At the LDA level, TlYSSe (space group P$\bar{6}$m2) shows a cell volume of 203.9 Å³ and a number of atoms in the cell of 8.
According to PET-OMAD-S (machine-learned potential), Sb$_{2}$AlP$_{2}$As (space group P$\bar{3}$m1) has a conventional cell volume (Z = 1) of 122.2 Å³ and a volume per atom of 20.37 Å³.
At the HSE06 level, In$_{3}$VZr$_{2}$ (space group R$\bar{3}$m) shows a conventional cell volume (hexagonal axes, 18 atoms) of 379.8 Å³.
According to r²SCAN, CoUSi (space group Pnma) has a unit cell volume of 197.6 Å³ and a number of formula units Z of 4.
According to MACE-MPA-0+D3(BJ) (machine-learned potential), B4N3P (space group P-6m2) has a unit cell volume (Z = 1) of 79.61 Å³.
At the MS-B86bl level, Ir$_{7}$Ti (space group Fm$\bar{3}$m) shows a cell volume V of 448.6 Å³, a number of atoms in the cell of 32 and a volume per atom of 14.02 Å³.
At the SevenNet-l3i5 (machine-learned potential) level, Co$_{6}$MgSi$_{4}$Ge$_{2}$ (space group P3m1) shows a cell volume V (13 atoms) of 161.4 Å³.
At the r²SCAN level, Re4Tc (space group Cmcm) shows a unit cell volume (20 atoms) of 292.0 Å³.
At the r²SCAN level, FeMoSi (space group Pnma) shows a conventional cell volume of 156.6 Å³ and a number of formula units Z of 4.
According to PET-MAD-S 1.6 (machine-learned potential), Zn$_{4}$PbS$_{3}$Se$_{2}$ (space group I$\bar{4}$m2) has a unit-cell volume of 466.4 Å³ and a number of atoms in the cell of 20.
According to r2SCAN+D3(BJ), Cd$_{2}$Hg$_{2}$Se$_{2}$TeS (space group P1) has a conventional cell volume (8 atoms) of 233.7 Å³.
According to r²SCAN, Y$_{2}$C (space group P$\bar{3}$m1) has a volume of the unit cell (Z = 1) of 70.01 Å³.